Computed values

Crystal & Space group & Method & Cell volume (6 atoms) [Å³] \\
\hline
Zr$_{2}$Pd & C2/m & PET-OMat-S (machine-learned potential) & 120.8 \\